With MACE-MPA-0 (machine-learned potential), we obtain for LiIrS2 in R-3m a unit cell volume (hexagonal axes, Z = 3) of 198.1 Å³. Calculations on AlTlHfP₂ in #115 with PET-OMAD-S (machine-learned potential) yield a unit-cell volume of 121.6 Å³ and a number of formula units Z of 1. With DFT-r2SCAN, we obtain for BaHfF6 in R-3 a unit cell volume (hexagonal axes) of 355.9 Å³ and a number of formula units Z of 3. Calculations on SnPbK₂Sb₂ in #156 with PET-OMat-S (machine-learned potential) yield a unit cell volume (6 atoms) of 232.6 Å³ and a volume per atom of 38.76 Å³. Calculations on InNd₆Si₂ in #71 with DFT-r2SCAN yield a cell volume V (Z = 4) of 1062 Å³. Calculations on Zn₂SrRb₂Se₄ in #12 with MACE-MPA-0 (machine-learned potential) yield a cell volume V (18 atoms) of 552.1 Å³. With DFT-PBEsol, we obtain for PbSn₂Si₃Ge₆ in #8 a unit-cell volume (24 atoms) of 602.6 Å³ and a volume per atom of 25.11 Å³. With DFT-PBE, we obtain for Pd₂CoTi₃Ge₃ in #38 a unit cell volume of 273.0 Å³, a number of formula units Z of 2 and a volume per atom of 15.17 Å³. With r²SCANh, we obtain for Zn₇Ba₈NaAs₈F₈ in #119 a volume of the unit cell (64 atoms) of 1394 Å³ and a volume per atom of 21.78 Å³. With PET-OMAD-S (machine-learned potential), we obtain for MnAl12 in Im-3 a cell volume (26 atoms) of 408.6 Å³. With r²SCAN+D4+SOC, we obtain for Mg8SeTe7 in Pmm2 a cell volume of 518.5 Å³ and a number of formula units Z of 1. Calculations on orthorhombic MnSmO₃ with DFT-r2SCAN yield a conventional cell volume (20 atoms) of 234.2 Å³ and a volume per atom of 11.71 Å³. Calculations on Ga₂In₃AsSb₄ in #160 with PET-MAD-S 1.6 (machine-learned potential) yield a unit cell volume (hexagonal axes, 30 atoms) of 936.5 Å³ and a volume per atom of 31.22 Å³. With PET-OMat-S (machine-learned potential), we obtain for CoCr₈ in #12 a volume of the conventional unit cell of 206.8 Å³ and a number of atoms in the cell of 18. Calculations on MoCrHf₂N₂ in #38 with DFT-HSE06 yield a unit-cell volume (Z = 2) of 161.7 Å³. Calculations on ZnMg₂HgTe₄ in #25 with PET-OMat-S (machine-learned potential) yield a cell volume V (8 atoms) of 270.2 Å³ and a volume per atom of 33.77 Å³.